Computed values

Formula & Space group & Theory & Result \\
\hline
Ag1 Ti1 & P4/mmm & SG4 & cell volume V (2 atoms) 32.60 Å³; volume per atom 16.30 Å³ \\
Ag1 Au1 Ba6 Rh1 & P$\bar{3}$1c & DFT-r2SCAN & cell volume V (18 atoms) 846.9 Å³ \\